Simulation summary

| compound | symmetry | functional | result |
|---|---|---|---|
| LiAlSi | F-43m | r²SCAN | TD-DFT optical penetration depth δ_p at λ = 30.4 nm 485.7 nm; TD-DFT optical penetration depth δ_p at λ = 58.4 nm 144.9 nm; TDDFT reflectance at 30.4 nm 0.08 %; TDDFT reflectance at 58.4 nm 2.4 %; ratio of the absorption depth at 30.4 nm to that at 58.4 nm 3.4 |
| orthorhombic cobalt monoboride (CoB) | #62 | r²SCAN | TD-DFT optical penetration depth δ_p at λ = 30.4 nm 20.3 nm; TD-DFT optical penetration depth δ_p at λ = 58.4 nm 5.3 nm; TDDFT reflectance at 30.4 nm 1.59 %; TDDFT reflectance at 58.4 nm 35.8 % |